chromium telluride Cr₃Te₄ (space group C2/m) / r²SCAN / unit-cell volume (Z = 2): 351.3 Å³
Au₄Cu₂PbTe₈Zr (space group Amm2) / HSE06 / unit-cell volume: 986.7 Å³ / number of formula units Z: 2
trigonal LiNbO₃ / LDA / unit-cell volume (hexagonal axes, 30 atoms): 304.9 Å³ / volume per atom: 10.16 Å³
YZnAsS (space group R-3m) / r²SCAN / unit-cell volume (hexagonal axes): 527.5 Å³ / number of atoms in the cell: 24 / volume per atom: 21.98 Å³
GePY₂ (space group Cmcm) / r²SCAN / unit-cell volume: 367.7 Å³ / number of formula units Z: 4
barium strontium tin nitride Ba₂SrSnN (space group P4/mmm) / GGA-PBEsol / unit-cell volume (Z = 1): 153.9 Å³ / volume per atom: 30.78 Å³
Xe (space group Fm3̄m) / HSE06+D3 / unit-cell volume: 288.0 Å³ / number of atoms in the cell: 4 / volume per atom: 72.00 Å³
ordered Al₀.₂₅Ga₀.₇₅As (space group Pm3̄m) / r²SCAN / unit-cell volume: 149.8 Å³ / number of atoms in the cell: 8
aluminum indium oxide AlInO₃ (space group R32) / GGA-PBEsol / unit-cell volume (hexagonal axes, 30 atoms): 317.7 Å³ / volume per atom: 10.59 Å³
Li2AuF5 (space group Cmcm) / PBE+D3(BJ) / unit-cell volume (Z = 4): 469.9 Å³
BiSb (space group P21/m) / MACE-MPA-0 (machine-learned potential) / unit-cell volume: 139.6 Å³ / number of formula units Z: 2 / volume per atom: 34.91 Å³
Pd3PtZnCd (space group I4/mmm) / HSE06 / unit-cell volume (Z = 4): 369.5 Å³
dysprosium manganese sulfide Dy₄MnS₇ (space group Cm) / GGA-PBE / unit-cell volume (Z = 2): 527.3 Å³
AsCZr₂ (space group R3m) / TPSS / unit-cell volume (hexagonal axes): 197.5 Å³ / number of formula units Z: 3
NiPt₇Cu intermetallic (space group Imm2) / EAM (force field) / unit-cell volume (18 atoms): 252.6 Å³
KPbTlBr6 (space group P312) / SevenNet-l3i5+D3(BJ) (machine-learned potential) / unit-cell volume: 328.8 Å³ / number of formula units Z: 1 / volume per atom: 36.54 Å³
BiCl₂I₄Sb (space group Cm) / r²SCAN+D4 / unit-cell volume: 646.6 Å³ / number of atoms in the cell: 16
D019 InTi₃ / GGA-PBEsol / unit-cell volume (8 atoms): 139.1 Å³
hcp Ga (space group P6₃/mmc) / r²SCAN / unit-cell volume: 35.98 Å³ / number of atoms in the cell: 2
Pd₂CoNi intermetallic (space group P6̄m2) / EAM (force field) / unit-cell volume: 52.92 Å³ / number of formula units Z: 1 / volume per atom: 13.23 Å³
barium lead titanium oxide Ba₂PbTiO₆ (space group Pmm2) / r²SCAN / unit-cell volume: 144.8 Å³ / number of formula units Z: 1
RhNiCu₂ intermetallic (space group Fm3̄m) / GGA-PBEsol / unit-cell volume (Z = 4): 189.1 Å³
Sb₄Te₃ (space group R3̄m) / r²SCAN+D4 / unit-cell volume (hexagonal axes, 21 atoms): 681.0 Å³
Co₃Pt intermetallic (space group Pm3̄m) / EAM (force field) / unit-cell volume: 47.44 Å³ / number of atoms in the cell: 4